Calculated properties

- monoclinic FePd6 [C2/m]: r2SCAN elastic constant (C11) 271 GPa, elastic constant (C12) 161 GPa, elastic constant (C13) 124 GPa, elastic constant (C22) 226 GPa, elastic constant (C23) 167 GPa, elastic constant (C33) 267 GPa
- FeCu3 [P4/mmm]: r2SCAN elastic constant (C11) 291 GPa, elastic constant (C12) 63.2 GPa, elastic constant (C13) 132 GPa, elastic constant (C33) 217 GPa, elastic constant (C44) 95.4 GPa, elastic constant (C66) 24.1 GPa
- monoclinic SrCoAs2O7 [P21/c]: r2SCAN+U elastic constant (C11) 119 GPa, elastic constant (C12) 49.6 GPa, elastic constant (C13) 40.7 GPa, elastic constant (C22) 106 GPa, elastic constant (C23) 33.9 GPa, elastic constant (C33) 90.0 GPa
- triclinic Tb6NiBr10 [P-1]: r2SCAN+rVV10 elastic constant (C45) 2.9 GPa, elastic constant (C46) -1.7 GPa, elastic constant (C56) -0.5 GPa
- tetragonal ScFeCoB2 [I-4m2]: r2SCAN elastic constant (C11) 309 GPa, elastic constant (C12) 224 GPa, elastic constant (C13) 117 GPa, elastic constant (C33) 371 GPa, elastic constant (C44) 151 GPa, elastic constant (C66) 174 GPa
- Zr2Se3 [C2/m]: r2SCAN elastic constant (C46) 14.9 GPa
- triclinic Ti6VO12 [P-1]: r2SCAN+U elastic constant (C11) 278 GPa, elastic constant (C12) 150 GPa, elastic constant (C13) 187 GPa, elastic constant (C22) 332 GPa, elastic constant (C23) 127 GPa, elastic constant (C33) 306 GPa
- monoclinic SrMgCo2F8 [P2/m]: r2SCAN+U elastic constant (C46) 13.9 GPa
- tetragonal Y2TaNi9 [P4/mmm]: r2SCAN elastic constant (C11) 247 GPa, elastic constant (C12) 112 GPa, elastic constant (C13) 114 GPa, elastic constant (C33) 239 GPa, elastic constant (C44) 85.0 GPa, elastic constant (C66) 93.2 GPa
- monoclinic C4H6O4Zn [P21/c]: r2SCAN+rVV10 elastic constant (C11) 19.6 GPa, elastic constant (C12) 9.3 GPa, elastic constant (C13) 8.0 GPa, elastic constant (C22) 34.8 GPa, elastic constant (C23) 3.9 GPa, elastic constant (C33) 15.3 GPa
- La6C2NF3 [C2/m]: r2SCAN elastic constant (C44) 50.4 GPa, elastic constant (C55) 50.8 GPa, elastic constant (C66) 50.5 GPa, elastic constant (C15) -13.8 GPa, elastic constant (C25) 13.4 GPa, elastic constant (C35) -0.7 GPa
- orthorhombic Ba5Mg2Zn [Pbam]: r2SCAN elastic constant (C11) 22.8 GPa, elastic constant (C12) 6.6 GPa, elastic constant (C13) 7.7 GPa, elastic constant (C22) 27.3 GPa, elastic constant (C23) 8.5 GPa, elastic constant (C33) 28.2 GPa
- monoclinic BiTeO4 [Cc]: r2SCAN elastic constant (C44) 43.5 GPa, elastic constant (C55) 49.7 GPa, elastic constant (C66) 44.1 GPa, elastic constant (C15) -0.6 GPa, elastic constant (C25) -1.5 GPa, elastic constant (C35) 12.0 GPa
- Sr2PdZn3Ge4 [P-4m2]: r2SCAN elastic constant (C11) 102 GPa, elastic constant (C12) 48.4 GPa, elastic constant (C13) 53.5 GPa, elastic constant (C33) 116 GPa, elastic constant (C44) 36.9 GPa, elastic constant (C66) 29.1 GPa
- Sr2BiNiO6 [P21/c]: r2SCAN+U elastic constant (C44) 72.4 GPa, elastic constant (C55) 57.8 GPa, elastic constant (C66) 69.9 GPa, elastic constant (C15) -19.9 GPa, elastic constant (C25) 2.2 GPa, elastic constant (C35) -14.2 GPa
- rhombohedral Ti2Co4GaGe [R-3m]: r2SCAN elastic constant (C11) 344 GPa, elastic constant (C12) 131 GPa, elastic constant (C13) 109 GPa, elastic constant (C33) 367 GPa, elastic constant (C44) 87.9 GPa, elastic constant (C14) -27.7 GPa
- rhombohedral Co2ZnSn4 [R-3m]: r2SCAN elastic constant (C11) 159 GPa, elastic constant (C12) 65.5 GPa, elastic constant (C13) 59.2 GPa, elastic constant (C33) 177 GPa, elastic constant (C44) 44.9 GPa, elastic constant (C14) -11.1 GPa
- La2PdAgZn4 [Amm2]: r2SCAN elastic constant (C11) 93.2 GPa, elastic constant (C12) 71.3 GPa, elastic constant (C13) 49.4 GPa, elastic constant (C22) 123 GPa, elastic constant (C23) 52.1 GPa, elastic constant (C33) 136 GPa
- monoclinic Ba8Zn2In3 [P2/m]: r2SCAN elastic constant (C11) 28.7 GPa, elastic constant (C12) 5.8 GPa, elastic constant (C13) 11.4 GPa, elastic constant (C22) 32.4 GPa, elastic constant (C23) 10.2 GPa, elastic constant (C33) 26.6 GPa
- cubic V7Ru [Im-3m]: r2SCAN elastic constant (C11) 321 GPa, elastic constant (C12) 161 GPa
- monoclinic YMnF7 [P21/c]: r2SCAN+U elastic constant (C44) 60.3 GPa, elastic constant (C55) 51.4 GPa, elastic constant (C66) 45.8 GPa, elastic constant (C15) 19.7 GPa, elastic constant (C25) -18.2 GPa, elastic constant (C35) 1.6 GPa
- monoclinic SrCaMnTiO6 [P21]: r2SCAN+U elastic constant (C11) 340 GPa, elastic constant (C12) 113 GPa, elastic constant (C13) 134 GPa, elastic constant (C22) 339 GPa, elastic constant (C23) 106 GPa, elastic constant (C33) 329 GPa
- orthorhombic FePd3Pt2 [Cmmm]: r2SCAN elastic constant (C44) 101 GPa, elastic constant (C55) 105 GPa, elastic constant (C66) 109 GPa
- monoclinic Ni4AlGe3 [Cm]: r2SCAN elastic constant (C11) 211 GPa, elastic constant (C12) 110 GPa, elastic constant (C13) 113 GPa, elastic constant (C22) 260 GPa, elastic constant (C23) 103 GPa, elastic constant (C33) 295 GPa
- SrScSi4N7 [P63mc]: r2SCAN elastic constant (C11) 378 GPa, elastic constant (C12) 115 GPa, elastic constant (C13) 95.2 GPa, elastic constant (C33) 408 GPa, elastic constant (C44) 123 GPa
- tetragonal La2YSb2 [P4/mbm]: r2SCAN+rVV10 elastic constant (C11) 89.9 GPa, elastic constant (C12) 50.8 GPa, elastic constant (C13) 42.1 GPa, elastic constant (C33) 100 GPa, elastic constant (C44) 44.8 GPa, elastic constant (C66) 32.8 GPa
- orthorhombic MoP2O8 [P21212]: r2SCAN+rVV10 and r2SCAN elastic constant (C11) 188 GPa, elastic constant (C12) 47.8 GPa, elastic constant (C13) 8.9 GPa, elastic constant (C22) 118 GPa, elastic constant (C23) 22.1 GPa, elastic constant (C33) 64.7 GPa
- monoclinic Zr2CoGe2 [C2/m]: r2SCAN elastic constant (C11) 266 GPa, elastic constant (C12) 111 GPa, elastic constant (C13) 65.8 GPa, elastic constant (C22) 239 GPa, elastic constant (C23) 91.8 GPa, elastic constant (C33) 282 GPa
- C8H16Au2N8Zn [C2/m]: r2SCAN+rVV10 elastic constant (C44) 2.1 GPa, elastic constant (C55) 7.5 GPa, elastic constant (C66) 1.9 GPa, elastic constant (C15) 6.8 GPa, elastic constant (C25) -4.7 GPa, elastic constant (C35) -3.9 GPa
- Mn3CrO6 [P1]: r2SCAN+U elastic constant (C44) 76.9 GPa, elastic constant (C55) 90.1 GPa, elastic constant (C66) 85.8 GPa, elastic constant (C14) 3.4 GPa, elastic constant (C15) 0.1 GPa, elastic constant (C16) 11.3 GPa
- orthorhombic TaRh2 [Pnma]: r2SCAN elastic constant (C44) 72.2 GPa, elastic constant (C55) 43.3 GPa, elastic constant (C66) 96.7 GPa
- La2B4O9 [P-1]: r2SCAN elastic constant (C11) 283 GPa, elastic constant (C12) 78.6 GPa, elastic constant (C13) 91.5 GPa, elastic constant (C22) 223 GPa, elastic constant (C23) 105 GPa, elastic constant (C33) 261 GPa